Fᵢ in monoclinic barium silver palladium fluoride BaAg₂PdF₆ (No. 12) was studied in r2SCAN with HSE06 band edges (remark: further charges may be stable), where its emission width at 300 K (electron capture at charge 0) equals 0.58 eV.

Within r2SCAN with HSE06 band edges, Cr_Te in trigonal YAlTeO₆ (No. 163) (remark: further charges may be stable) is found to have an emission width at 300 K (hole capture at charge -2) of 0.65 eV.